Computed values

PbVO<sub>3</sub> (P4mm) | r2SCAN+U | shear modulus 45 GPa | Young's modulus 109 GPa